Computed values

DFT-r2SCAN run on palladium arsenide (Pd3As) (I-4) finished: mean Bader charge (Pd) = -0.06 e, mean Bader charge (As) = 0.17 e
DFT-r2SCAN run on Ce4O4S3 (Pbam), temperature: 300 K finished: median free path (heat carriers) = 19 nm, median speed (heat carriers) = 2.3 km/s, median lifetime (heat carriers) = 7.8 ps
DFT-PBEsol run on magnesium carbide (MgC2) (P4_2/mnm), (001) biaxial strain, ε = +1% finished: lowest optical phonon at the zone centre (negative if imaginary) = -97.96 cm⁻¹, mean electronic relative permittivity = 4.232, long-wavelength refractive index (mean over directions) = 2.057, birefringence (extraordinary less ordinary index) = -0.171
PET-OMAD-S (machine-learned potential) run on lead cadmium tin selenide (PbCdSnSe3) (P3m1) finished: elastic constant C44 = 30.34 GPa, Poisson's ratio (Hill average) = 0.316, longitudinal speed of sound in a polycrystal = 3.424 km/s, transverse speed of sound in a polycrystal = 1.775 km/s, elastic Debye temperature = 200.7 K
DFT-r2SCAN run on Ca3S2Se (P-3m1), (10-10) biaxial strain, ε = -2.4% finished: lowest optical phonon at the zone centre (negative if imaginary) = 117.1 cm⁻¹, mean lattice thermal conductivity at 300 K = 12.59 W/(m K), lattice thermal conductivity across the c axis at 300 K = 13.21 W/(m K), lattice thermal conductivity along the c axis at 300 K = 11.34 W/(m K), mean lattice thermal conductivity at 300 K with a single isotope of each element = 13.39 W/(m K)
DFT-r2SCAN run on Mg4As2Se (Fd-3m), (110) facet (remark: may be polar) finished: surface energy = 0.8 J/m²
DFT-r2SCAN run on intermetallic Mg2VPd9 (P4/mmm) (remark: metallic, and in good metals electrons carry most of the heat) finished: bulk over shear modulus = 2.83, longitudinal sound speed = 4.82 km/s, transverse sound speed = 2.36 km/s, mean sound speed = 2.65 km/s, Debye temperature = 321 K, minimum lattice thermal conductivity = 0.88 W/(m K)
r2SCAN+rVV10 with HSE06 band edges run on K3OI(100)/Sr4As2O(001) heterojunction finished: valence offset (film less substrate) = -1.68 eV, conduction offset (film less substrate) = -1.07 eV
r2SCAN+rVV10 run on scandium tantalum sulfide (ScTa2S6) (C2/m) finished: field gradient Vzz (Sc) = -1.26 ×10²¹ V/m², field gradient's asymmetry (Sc) = 0.41, quadrupole coupling size (Sc) = 6.72 MHz, highest NQR line (Sc) = 1.42 MHz, field gradient Vzz (Ta) = -11.9 ×10²¹ V/m², field gradient's asymmetry (Ta) = 0.35
r2SCAN+rVV10 run on Na2SO4·8H2O (P-1) finished: gap slope with pressure = 184 meV/GPa, computed gap slope with log volume = -5.71 eV, computed least direct gap slope with log volume = -5.39 eV, hydrostatic bulk modulus = 31.0 GPa
DFT-HSE06 run on Si, defect pair of the C interstitial and the F interstitial (remark: shallow levels aren't counted) finished: highest stable charge = 0 e, lowest stable charge = -1 e
r2SCAN+U run on calcium zirconium vanadium oxide (Ca2ZrVO6) (P2_1/c) finished: energy above hull = 26 meV/atom, density = 4.46 g/cm³
DFT (LDA) run on KHClI (Pm), neutral O interstitial, cell size N_atoms = 32 finished: computed widest gap near the Fermi level = 2.747 eV, computed gap between filled and empty levels = 2.747 eV
DFT-r2SCAN run on intermetallic La4Mg3In (R-3m) finished: field gradient Vzz (In) = -0.65 ×10²¹ V/m², field gradient's asymmetry (In) = 0.00, quadrupole coupling size (In) = 12.0 MHz, highest NQR line (In) = 2.01 MHz
DFT-r2SCAN run on Ba2CaSeO6 (Fm-3m) finished: rms displacement along one axis at 298 K (Ba) = 0.075 Å, rms displacement along one axis at 298 K (Ca) = 0.068 Å, rms displacement along one axis at 298 K (Se) = 0.054 Å, rms displacement along one axis at 298 K (O) = 0.084 Å
DFT-r2SCAN run on Ti2CuZn3 (Pmm2) finished: magnetisation = 0.12 T, spin polarisation at Fermi level = 0.0 %
r2SCAN+rVV10 run on C16H17N3O4 (P-1) finished: mean electron mass = 8.40 electron masses
r2SCAN+U run on MnIn2SbO8 (Cmmm) finished: bulk modulus = 181 GPa
HSE06+D3 run on Li3(CO3)(OH) (P2_1/c) finished: computed band gap = 7.4 eV
DFT-r2SCAN run on intermetallic Y3Sc2 (R-3m) finished: shear modulus = 25.7 GPa, Young's modulus = 64.1 GPa, Poisson ratio = 0.25, density = 3.92 g/cm³, hydrostatic bulk modulus = 42.3 GPa, universal anisotropy index = 1.6
r2SCAN + spin-orbit coupling run on Ca4P2Te (I-42d), n-type conduction finished: Seebeck coefficient at 600 K (doping 1e+18 per cm³) = -784 μV/K, Seebeck coefficient at 600 K (doping 1e+19 per cm³) = -586 μV/K, Seebeck coefficient at 600 K (doping 1e+20 per cm³) = -389 μV/K, Seebeck coefficient at 600 K (doping 1e+21 per cm³) = -198 μV/K
PBE0 run on indium gallium zinc oxide (InGaZnO4) (P2/m), defect pair of a substitutional Hf impurity at the In site and a Ga-site vacancy, modeled as an ordered alloy (remark: the host may rearrange around Hf_In–v_Ga(+1); Hf_In–v_Ga can rearrange into a lower defect) finished: transition level above valence band (+1/-1) = 1.68 eV
DFT-r2SCAN run on intermetallic Y4Ni3Ga16 (P4/mmm) finished: absorption of a small sphere in water (400 to 700 nm) = 10 μm²/μm³, absorption of a small sphere in water (700 to 1350 nm) = 3.6 μm²/μm³
DFT-r2SCAN run on intermetallic Pt2RhGa (Fmmm) finished: absorption of a small sphere in water (400 to 700 nm) = 12 μm²/μm³, absorption of a small sphere in water (700 to 1350 nm) = 4.0 μm²/μm³